DFT results

formula & space group & case & functional & result \\
\hline
IrSc3O6 & R-3, #148 & vacancy on the Ir sublattice & the study of a defect (r2SCAN, against HSE06's band edges, with one trapped carrier's self-interaction removed) & defect's formation energy in mid-gap, under the growth that favours it -1.20 eV; defect's formation energy in mid-gap on its cheapest site, under the growth that favours it -1.20 eV \\
xenotime-type DyAsO4 & - & Ge-for-As substitution & the study of a defect (r2SCAN+rVV10, against HSE06's band edges, with one trapped carrier's self-interaction removed) & defect's formation energy in mid-gap, under the growth that favours it 0.53 eV \\
SnHgAg2SeS3 & Cm, #8 & interstitial H atom & the study of a defect (r2SCAN+rVV10, against HSE06's band edges) & defect's formation energy in mid-gap, under the growth that favours it 0.79 eV \\
CdBe4Te5 & I-4m2 & Tl on Cd's site & the study of a defect (r2SCAN+rVV10, against HSE06's band edges) & defect's formation energy in mid-gap, under the growth that favours it 1.10 eV; defect's formation energy in mid-gap on its cheapest site, under the growth that favours it 1.10 eV \\
TiGeO4 & Cmmm, #65 & Pt-for-Ti substitution & the study of a defect (r2SCAN, against HSE06's band edges) & defect's formation energy in mid-gap, under the growth that favours it 0.52 eV \\
Mg3BN3 & P4/mmm & C on N's site & the study of a defect (r2SCAN, against HSE06's band edges, with one trapped carrier's self-interaction removed) & defect's formation energy in mid-gap, under the growth that favours it 0.52 eV; defect's formation energy in mid-gap on its cheapest site, under the growth that favours it 0.52 eV \\